DFT results

When CsBaLaCl6 [P-31c, #163] is calculated with r²SCAN+rVV10, the density-of-states mass of conduction electrons is 36 m0, the conduction band effective density of states N_c at 300 K is 5.4e+21 per cm³, the energy separation to the next conduction band is 0.00 eV, the hole mass is 12 m0, the hole DOS effective mass is 20 m0 and the effective density of states for holes at T = 300 K is 2.2e+21 per cm³.
We ran r²SCAN+rVV10 on C8H14O5 [P2_1, #4] and found that its density-of-states mass of conduction electrons is 2.2 m0, its conduction band effective density of states N_c at 300 K is 8e+19 per cm³, its energy separation to the next conduction band is 0.28 eV, its hole mass is 3.7 m0, its hole DOS effective mass is 3.5 m0 and its effective density of states for holes at T = 300 K is 1.6e+20 per cm³.
When ScVNi2Sn2 [Pmn2_1, #31] is calculated with r2SCAN, the density-of-states mass of conduction electrons is 2.3 m0, the conduction band effective density of states N_c at 300 K is 8.7e+19 per cm³, the energy separation to the next conduction band is 0.00 eV, the hole mass is 1.6 m0, the hole DOS effective mass is 2.4 m0 and the effective density of states for holes at T = 300 K is 9.1e+19 per cm³.
When Y3Ag3TeS8 [R-3m, #166] is calculated with r2SCAN, the density-of-states mass of conduction electrons is 0.92 m0, the conduction band effective density of states N_c at 300 K is 2.2e+19 per cm³, the energy separation to the next conduction band is 0.77 eV, the hole mass is 0.62 m0, the hole DOS effective mass is 1.6 m0 and the effective density of states for holes at T = 300 K is 5e+19 per cm³.